DFT results

According to r²SCAN, Mn$_{3}$Mo$_{3}$B$_{8}$ [Pmm2] has a volume of 8.9 Å³/atom. According to r²SCAN, PdHfF6 [P-31c] has a Néel temperature of 15 K, a magnetic transition temperature (MFA) of 19 K, a T$_{CW}$ of -20 K, a bandwidth of the spin-wave dispersion of 5.3 meV, a maximum spin-wave velocity of 3.8 km/s and a min. magnon speed of 3.1 km/s. According to r2SCAN+U, LuPuO4 [P4/mmm] has a local magnetic moment on Pu of 2.95 μB and a local magnetic moment on O of -0.07 μB. At the r²SCAN level, Cu$_{2}$Ca$_{3}$SrO$_{6}$ [Cm] shows a m$_{h}$* (∥ b) of 0.29 m_0 and a hole effective mass at 4 degrees from the crystallographic a direction of 8.4 m_0. At the GGA-PBEsol level, tetragonal RuTa (at a pressure of 8 GPa) shows an electronic DOS in a window of about ±0.2 eV centered on the Fermi energy of 0.969 states/eV per atom and a mean magnitude of the group velocity on the Fermi surface of 5.099 10⁵ m/s. According to r²SCAN, Cu$_{2}$SnS$_{3}$ (dicopper tin trisulfide) [Imm2] ((001) in-plane biaxial strain of +1%) has a softest optical mode frequency at q = 0 (negative if unstable) of 64.95 cm^-1. At the GGA-PBEsol level, ZnMn$_{2}$Y [R3m] shows a v$_{t}$ (polycrystal) of 2.711 km/s and an elastic Debye temperature θ$_{D}$ of 351.8 K. According to DFT-LDA, ZnPtTaLi [F$\bar{4}$3m] has an elastic constant C$_{44}$ of 136.8 GPa, a Hill-averaged Poisson ratio of 0.308, a longitudinal wave speed c$_{L}$ in a polycrystal of 4.684 km/s, a v$_{t}$ (polycrystal) of 2.469 km/s and an elastic Debye temperature θ$_{D}$ of 342.1 K. At the phonons at Γ and the response to a field (r2SCAN) level, GaS2 [P-1] (temperature: 900, bands: hse06, carriers: electrons, doping: 19) shows an ε$_{static}$ as supplied to AMSET of 8.0 and an effective energy of the polar optical phonons of 26 meV. According to r2SCAN, from the Fermi surface, SnNi$_{4}$Sb$_{12}$ [Im$\bar{3}$] has a directionally averaged Drude plasma energy of 3.85 eV. According to r²SCAN, Au$_{2}$S (digold sulfide) [Pn$\bar{3}$m] (at 300 kelvin) has a κ$_{ph}$ of 2.2 W/(m·K), a lattice thermal conductivity κ$_{l}$ in the absence of isotopic disorder of 2.2 W/(m·K), a lattice thermal conductivity κ$_{L}$ for 100 nm grains of 2.1 W/(m·K), a thermal diffusivity due to phonons of 1.4 mm²/s, a constant-volume heat capacity of 1.54 MJ/(m³ K) and a heat-capacity-weighted anharmonic phonon linewidth as a percentage of frequency of 5.4. At the r²SCAN level, HfTi2Rh [P4/mmm] shows an imaginary dielectric function ε$_{2}$ (interband only) at 3 eV of 17 and an imaginary dielectric function ε$_{2}$ (interband only) at 5 eV of 9.5. At the py-sc-fermi, on r2SCAN's energies with HSE06's band edges level, Sc$_{2}$CdO$_{4}$ [Pnma] (put: acceptor, on: cation, density: 19, kelvin: 700, level: hse06-edges) (remark: or more) shows an E$_{F}$ − E$_{V}$ at 700 K of 1.62 eV. According to r2SCAN shifted to the HSE06 gap, MoSr$_{2}$O$_{5}$ [C2/m] has a threshold energy for direct absorption of 1 per micrometer of 3.85 eV, a calculated E$_{onset}$ − E$_{g}$ of 0.14 eV, a threshold energy for direct absorption of 10 per micrometer of 4.35 eV, a direct optical absorption coefficient α at λ = 589 nm of 0.00 per μm and an ideal solar cell efficiency for a 0.5 μm thick absorber with direct absorption only of 0.2 %. At the r²SCAN level, CoFe$_{8}$Y$_{3}$ [R$\bar{3}$m] shows a V$_{zz}$(Co) of -3.41 ×10²¹ V/m², an electric field gradient asymmetry η at the cobalt nucleus of 0.00, a magnitude of the Co quadrupole coupling constant of 34.6 MHz and a highest ν$_{NQR}$(Co) of 7.41 MHz. At the r²SCAN level, a (0 0 1) slab of Ga$_{2}$MgSiAs$_{4}$ [I$\bar{4}$2m] shows a surface energy of 0.86 J/m^2. According to r²SCAN, Co$_{6}$HfSi$_{4}$ [P$\bar{6}$m2] has a density of states at the Fermi level with spin-orbit coupling of 0.39 per eV per atom and an E$_{coh}$ (SOC) of 5.27 eV atom⁻¹. At the r²SCAN level, PtPdGe$_{2}$ [Pmn2$_{1}$] shows an unscreened Drude ħω_p of 4.66 eV, a lowest principal unscreened plasma frequency of 4.40 eV, a lowest bulk plasmon energy of 17.97 eV, a solar-weighted absorptance of an optically thick sample of 44 %, a daylight transmission at 10 nm thickness of 20 % and a width of the energy range where the principal components of Re ε differ in sign of 0.00 eV. At the r²SCAN level, Sn3O4 [P42/mbc] (at 300 K) shows a phonon frequency at 50% of cumulative κ$_{lat}$ (grain size 100 nm) of 51 cm^-1 and a phonon frequency at 90% of cumulative κ$_{lat}$ (grain size 100 nm) of 234 cm^-1. At the r2SCAN with hybrid band edges level, Tb$_{0.8}$B$_{0.2}$O$_{1.5}$/4H-SiC (remark: a learned potential made the glass; this method failed a lab check: barrier for electrons; 4f levels left out) shows an electron barrier from 4H-SiC into Tb$_{0.8}$B$_{0.2}$O$_{1.5}$ of 0.431 eV. According to HSE, InGa2AlP4 [Amm2] has a volume of 21.7 Å³/atom. According to r²SCAN, Zr$_{2}$HfO$_{6}$ [I4$_{1}$/amd] has a volume of 14.2 Å³/atom. At the r²SCAN level, Sr4Ti4O11 [Amm2] shows an electronic DOS in a window of about ±0.4 eV centered on the Fermi energy of 0.247 states/eV per atom, a DOS spin polarization near E$_{F}$ of 30.24 % and a maximum site-projected spin moment of 0.378 μB. At the r2SCAN with spin–orbit coupling level, InS [Pnnm] shows a Seebeck tensor component S$_{bb}$ at 900 K without doping of -741 μV/K and a c-axis Seebeck coefficient α$_{c}$ (undoped, T = 900 K) of -245 μV/K. At the r²SCAN level, HgRb$_{6}$S$_{4}$ [P6$_{3}$mc] shows a lattice parameter along the a axis of 10.39 angstrom and a unit cell dimension c of 8.016 angstrom. At the HSE level, YZnIn [P63/mmc] shows a calculated band gap of 0.00 eV. According to PBEsol+DMFT, MnPtAu2 [P4/mmm] (remark: not the ground state) has a long-time d-shell moment in the paramagnet (maximum over sites) of 4.060 μB and a largest instantaneous d-shell magnetic moment of 4.135 μB. At the r²SCAN level, Y$_{3}$Ga$_{5}$O$_{12}$ (YGG) [Ia$\bar{3}$d] shows a formation energy from the elements of -2.82 eV atom⁻¹. At the r2SCAN with HSE06 band edges level, PdSi on amorphous HfO2 (remark: a learned potential made the glass; doubtful) shows a φ$_{Bp}$ of 3.764 eV. At the r²SCAN level, K4PbO4 [P-1] shows an electron effective mass along an axis tilted 7 degrees from [1$\bar{1}$1] of 0.57 m_0, an electron effective mass along an axis tilted 23 degrees from [1$\bar{1}$$\bar{1}$] of 0.59 m_0 and an electron effective mass along an axis tilted 20 degrees from [11$\bar{1}$] of 0.61 m_0. According to r2SCAN with HSE06 band edges, the Si vacancy (V$_{\mathrm{Si}}$) in 9R-barium metasilicate (multiplicity 6, Wyckoff letter c, fractional position 0, 0, 0.38) has a N$_{unpaired}$ (q = +2) of 0.00, a N$_{unpaired}$ (q = 0) of 0.00, a N$_{unpaired}$ (q = -2) of 2, a N$_{unpaired}$ (q = -3) of 1 and a N$_{unpaired}$ (q = -4) of 0.00. At the r2SCAN with HSE06 band edges level, Sr on Ag's site in Ag2Al2SeS3 [C2] (in the growth that favours it most) shows a formation energy ΔE$_{f}$ with the Fermi level at the center of the bandgap of 1.48 eV.